Calculated properties

## PbCd3Se4 (R3m)
DFT-PBE results
cell volume (hexagonal axes): 773.9 Å³
number of formula units Z: 3

## LaYTl2Te2S2 (P2/m)
DFT-PBEsol results
cell volume V (Z = 1): 250.3 Å³
volume per atom: 31.28 Å³

## Cu₅Ta₃O₁₀ (C2/m)
r2SCAN+U results
conventional cell volume (36 atoms): 486.4 Å³

## HfTaV₄N₆ (P3m1)
DFT-r2SCAN results
unit cell volume: 113.6 Å³
number of atoms in the cell: 12

## CaB₂H₈ (Fddd)
DFT-r2SCAN results
unit cell volume (88 atoms): 1009 Å³

## Nb₂Co₂GeSi (Pmc2₁)
DFT-PBEsol results
unit cell volume: 160.5 Å³
number of formula units Z: 2
volume per atom: 13.38 Å³

## TiZrO₄ (I4̄m2)
SevenNet-0 (machine-learned potential) results
cell volume: 160.4 Å³
number of formula units Z: 2

## CaLaSi₂ (Amm2)
TM results
cell volume: 192.1 Å³
number of atoms in the cell: 8

## CdTe (P6422)
optB88-vdW results
remark: doubtful: the cell's symmetry or starting geometry may have kept it from a lower structure
unit cell volume: 197.5 Å³
number of atoms in the cell: 6

## La₃YSi₄O₁₃ (P1̄)
DFT-r2SCAN results
unit cell volume (42 atoms): 570.8 Å³

## Hf₂ZrMo₃N₆ (P6̄2m)
PET-OMat-S (machine-learned potential) results
volume of the unit cell (Z = 1): 131.9 Å³

## Tl2CdGeSe4 (I-42m)
DFT-r2SCAN results
unit cell volume: 446.2 Å³
number of formula units Z: 2